Sr4CoO6 in R-3c; DFT-HSE06; high-frequency dielectric constant ε∞: 4.41; index of refraction: 2.10; optical anisotropy Δn: 0.045; reflectance in the transparent region below the gap: 0.126; electronic polarizability αe: 19.9 Å³ per formula unit
Zn3InAlSe6 in R3; DFT-HSE06; high-frequency dielectric constant ε∞: 6.02; index of refraction: 2.45; optical anisotropy Δn: 0.034; reflectance in the transparent region below the gap: 0.177; electronic polarizability αe: 40.0 Å³ per formula unit
La2O2(SeO3) in Pc; DFT-HSE06; high-frequency dielectric constant ε∞: 3.48; index of refraction: 1.86; optical anisotropy Δn: 0.044; reflectance in the transparent region below the gap: 0.091; electronic polarizability αe: 14.6 Å³ per formula unit
ilmenite-type magnesium metagermanate in No. 148; r²SCAN+U; high-frequency dielectric constant ε∞: 3.38; frequency of the lowest-lying optic mode at the zone centre: 204 cm^-1; highest zone-centre vibrational frequency including the LO shift: 758 cm^-1; wavenumber of the lowest infrared-active vibration: 310 cm^-1; zero-frequency birefringence: 0
BaZn2V2O8 in No. 147; DFT-HSE06; high-frequency dielectric constant ε∞: 3.05; index of refraction: 1.75; optical anisotropy Δn: 0.023; reflectance in the transparent region below the gap: 0.074; electronic polarizability αe: 21.1 Å³ per formula unit
Rb3MgH5 in I4/mcm; DFT-r2SCAN; high-frequency dielectric constant ε∞: 2.71; ionic dielectric constant ε_ion: 5.69; index of refraction: 1.65; optical anisotropy Δn: 0.009; reflectance in the transparent region below the gap: 0.060; electronic polarizability αe: 16.6 Å³ per formula unit
half-Heusler TiCoAs in No. 216; DFT-HSE06; high-frequency dielectric constant ε∞: 16.3; index of refraction: 4.03; optical anisotropy Δn: 0.000; reflectance in the transparent region below the gap: 0.363; electronic polarizability αe: 8.60 Å³ per formula unit
AsPO5 in No. 19; DFT-r2SCAN; high-frequency dielectric constant ε∞: 3.08; ionic dielectric constant ε_ion: 4.80; index of refraction: 1.76; optical anisotropy Δn: 0.057; reflectance in the transparent region below the gap: 0.075; electronic polarizability αe: 7.71 Å³ per formula unit
Ca2LuRuO6 in No. 14; r²SCAN and HSE06; high-frequency dielectric constant ε∞: 4.95; ionic dielectric constant ε_ion: 17.4; index of refraction: 2.22; optical anisotropy Δn: 0.038; reflectance in the transparent region below the gap: 0.144; electronic polarizability αe: 16.9 Å³ per formula unit
MgCdTe2 in No. 115; DFT-r2SCAN; high-frequency dielectric constant ε∞: 6.05
YSb3O9 in No. 63; DFT-HSE06; high-frequency dielectric constant ε∞: 3.72; index of refraction: 1.93; optical anisotropy Δn: 0.044; reflectance in the transparent region below the gap: 0.100; electronic polarizability αe: 18.7 Å³ per formula unit
TlCuSe in No. 129; DFT-HSE06; high-frequency dielectric constant ε∞: 12.3; index of refraction: 3.50; optical anisotropy Δn: 0.383; reflectance in the transparent region below the gap: 0.309; electronic polarizability αe: 12.6 Å³ per formula unit
BaLaF5 in No. 123; DFT-r2SCAN; high-frequency dielectric constant ε∞: 2.59; ionic dielectric constant ε_ion: 13.9; index of refraction: 1.61; optical anisotropy Δn: 0.021; reflectance in the transparent region below the gap: 0.055; electronic polarizability αe: 9.01 Å³ per formula unit
CdZn4Se5 in No. 119; DFT-HSE06; high-frequency dielectric constant ε∞: 6.09; index of refraction: 2.47; optical anisotropy Δn: 0.010; reflectance in the transparent region below the gap: 0.179; electronic polarizability αe: 35.8 Å³ per formula unit
Ba2VO4 in No. 14; r²SCAN+U and HSE06; high-frequency dielectric constant ε∞: 3.69; ionic dielectric constant ε_ion: 14.1; index of refraction: 1.92; optical anisotropy Δn: 0.052; reflectance in the transparent region below the gap: 0.100; electronic polarizability αe: 13.7 Å³ per formula unit
WMoSeS3 in No. 156; r²SCAN and r²SCAN+rVV10; high-frequency dielectric constant ε∞: 11.6; ionic dielectric constant ε_ion: 0.12; index of refraction: 3.40; optical anisotropy Δn: 1.381; reflectance in the transparent region below the gap: 0.297; electronic polarizability αe: 20.9 Å³ per formula unit
BaGaSbO5 in No. 15; DFT-r2SCAN; high-frequency dielectric constant ε∞: 3.68; ionic dielectric constant ε_ion: 7.65; index of refraction: 1.92; optical anisotropy Δn: 0.062; reflectance in the transparent region below the gap: 0.099; electronic polarizability αe: 12.9 Å³ per formula unit
AgCuF4 in No. 14; DFT-HSE06; high-frequency dielectric constant ε∞: 3.23; index of refraction: 1.80; optical anisotropy Δn: 0.288; reflectance in the transparent region below the gap: 0.081; electronic polarizability αe: 7.94 Å³ per formula unit
GaVO4 (gallium vanadate) in No. 12; DFT-r2SCAN; high-frequency dielectric constant ε∞: 5.09; ionic dielectric constant ε_ion: 31.8; index of refraction: 2.26; optical anisotropy Δn: 0.359; reflectance in the transparent region below the gap: 0.149; electronic polarizability αe: 9.35 Å³ per formula unit
GdB3O6 (gadolinium metaborate) in No. 12; HSE06, on the structure from r²SCAN; high-frequency dielectric constant ε∞: 2.73
Sr2Ru7O18 in No. 2; DFT-HSE06; high-frequency dielectric constant ε∞: 9.71; index of refraction: 3.12; optical anisotropy Δn: 0.143; reflectance in the transparent region below the gap: 0.264; electronic polarizability αe: 56.1 Å³ per formula unit
GaTaO4 (gallium tantalate) in No. 30; DFT-HSE06; high-frequency dielectric constant ε∞: 4.42; index of refraction: 2.10; optical anisotropy Δn: 0.086; reflectance in the transparent region below the gap: 0.126; electronic polarizability αe: 8.12 Å³ per formula unit
ZnVO3 in No. 63; PBEsol+U; high-frequency dielectric constant ε∞: 4.09; ionic dielectric constant ε_ion: 4.34; index of refraction: 2.02; optical anisotropy Δn: 0.097; reflectance in the transparent region below the gap: 0.114; electronic polarizability αe: 8.41 Å³ per formula unit
ScAs3O9 in No. 9; DFT-HSE06; high-frequency dielectric constant ε∞: 2.85; index of refraction: 1.69; optical anisotropy Δn: 0.027; reflectance in the transparent region below the gap: 0.066; electronic polarizability αe: 17.5 Å³ per formula unit
γ-zirconium phosphate (Zr(H2PO4)(PO4)·2H2O); r²SCAN and r²SCAN+rVV10; high-frequency dielectric constant ε∞: 2.50; ionic dielectric constant ε_ion: 4.65; index of refraction: 1.58; optical anisotropy Δn: 0.061; reflectance in the transparent region below the gap: 0.051; electronic polarizability αe: 17.0 Å³ per formula unit
Ba2Hf3Se8 in No. 12; r²SCAN and r²SCAN+rVV10; high-frequency dielectric constant ε∞: 6.60; ionic dielectric constant ε_ion: 12.7; index of refraction: 2.57; optical anisotropy Δn: 0.352; reflectance in the transparent region below the gap: 0.193; electronic polarizability αe: 61.3 Å³ per formula unit
PtSi3P2 in No. 1; DFT-r2SCAN; high-frequency dielectric constant ε∞: 16.3; ionic dielectric constant ε_ion: 1.88; index of refraction: 4.04; optical anisotropy Δn: 0.218; reflectance in the transparent region below the gap: 0.364; electronic polarizability αe: 20.5 Å³ per formula unit
AgBS2 in No. 15; DFT-HSE06; high-frequency dielectric constant ε∞: 5.50; index of refraction: 2.35; optical anisotropy Δn: 0.234; reflectance in the transparent region below the gap: 0.162; electronic polarizability αe: 10.6 Å³ per formula unit
BaCrF5 in No. 19; DFT-HSE06; high-frequency dielectric constant ε∞: 2.42; index of refraction: 1.56; optical anisotropy Δn: 0.029; reflectance in the transparent region below the gap: 0.047; electronic polarizability αe: 7.51 Å³ per formula unit
Ba2GeS5 in No. 8; r²SCAN and r²SCAN+rVV10; high-frequency dielectric constant ε∞: 4.97; ionic dielectric constant ε_ion: 7.47; index of refraction: 2.23; optical anisotropy Δn: 0.060; reflectance in the transparent region below the gap: 0.145; electronic polarizability αe: 29.5 Å³ per formula unit
LaEr3S6 in No. 11; DFT-HSE06; high-frequency dielectric constant ε∞: 5.97; index of refraction: 2.44; optical anisotropy Δn: 0.036; reflectance in the transparent region below the gap: 0.176; electronic polarizability αe: 35.0 Å³ per formula unit
SnGe3Te4 in No. 31; r²SCAN and r²SCAN+rVV10 (remark: has imaginary modes); high-frequency dielectric constant ε∞: 41.5; index of refraction: 6.44; optical anisotropy Δn: 1.709; reflectance in the transparent region below the gap: 0.535; electronic polarizability αe: 50.7 Å³ per formula unit; highest longitudinal-optic (LO) polar mode frequency: 157 cm^-1